DFT results

La₂MgNiO₆ (R-3, no. 148) by r²SCAN+U => volume of the unit cell (hexagonal axes, Z = 3) 342.0 Å³
HfGeO₄ (P-4m2, no. 115) by DFT (PBE) => conventional cell volume 65.54 Å³, number of formula units Z 1
CsCuAl₂Te₄ (Ima2, no. 46) by r²SCAN+rVV10 => cell volume 1179 Å³, number of formula units Z 4
TiVO4 (Cmmm) by DFT (PBEsol) => volume of the conventional unit cell (12 atoms) 120.5 Å³
Na₂AlVO₄ (P2/m, no. 10) by DFT (PBEsol) (remark: not the ground state) => unit cell volume (8 atoms) 79.13 Å³
Mg₄IrPdGe₂ (P-6m2, no. 187) by DFT (PBEsol) => unit cell volume (Z = 1) 138.8 Å³
Fe₂Pd (I4/mmm, no. 139) by DFT (PBEsol) => cell volume V 75.78 Å³, number of atoms in the cell 6, volume per atom 12.63 Å³
WCrS₂Se₂ (P3m1, no. 156) by PBE+D3(BJ) => cell volume V (Z = 1) 106.4 Å³, volume per atom 17.74 Å³
PtAg2Cu4 (I4/mmm) by EAM (force field) (remark: doubtful: it relaxed to a cell whose proportions differ from the given one's by over 8%) => unit-cell volume 213.5 Å³, number of atoms in the cell 14
YScAlN3 (P3m1) by MACE-MPA-0+D3(BJ) (machine-learned potential) => conventional cell volume (6 atoms) 67.50 Å³
LaLuCu₂O₆ (R32, no. 155) by DFT (PBEsol) => unit-cell volume (hexagonal axes, 30 atoms) 328.0 Å³
ZnSbP (P1, no. 1) by r²SCAN+SOC => volume of the conventional unit cell 137.8 Å³, number of formula units Z 2, volume per atom 22.96 Å³
ordered AlP₀.₈₇₅As₀.₁₂₅ (Cm, no. 8) by DFT (PBEsol) => unit-cell volume (32 atoms) 683.0 Å³, volume per atom 21.34 Å³
zinc-blende CdTe (F-43m) by DFT (PBEsol) => conventional cell volume 273.3 Å³, number of atoms in the cell 8
Rb₂CuF₆ (I4/mmm, no. 139) by DFT (r2SCAN) => volume of the conventional unit cell 300.2 Å³, number of atoms in the cell 18, volume per atom 16.68 Å³
Co₇Ni₂Cu (P3m1, no. 156) by EAM (force field) => volume of the unit cell (Z = 1) 111.6 Å³
AlBAs₂ (P-4m2, no. 115) by DFT (r2SCAN) => unit-cell volume 72.54 Å³, number of formula units Z 1, volume per atom 18.14 Å³
Cd₅Sn₃Ge₂N₁₀ (Pna2₁, no. 33) by DFT (r2SCAN) => conventional cell volume 1166 Å³, number of atoms in the cell 80
SrCaSn₂Te₃S (Pm, no. 6) by DFT (r2SCAN) => conventional cell volume (8 atoms) 263.1 Å³
La₂TeO₆ (P2₁2₁2₁, no. 19) by DFT (r2SCAN) => unit-cell volume (Z = 4) 545.0 Å³
BiScO₃ (R3m, no. 160) by DFT (PBE) => unit cell volume (hexagonal axes, 15 atoms) 227.1 Å³, volume per atom 15.14 Å³
Ra2SrReO6 (R-3) by DFT (r2SCAN) => unit cell volume (hexagonal axes, 30 atoms) 487.2 Å³
Gd₅Te₇ (C2/m, no. 12) by DFT (r2SCAN) => unit cell volume (Z = 2) 843.6 Å³
Ca₂AcPI₄ (P3m1, no. 156) by DFT (r2SCAN) => unit-cell volume 319.4 Å³, number of formula units Z 1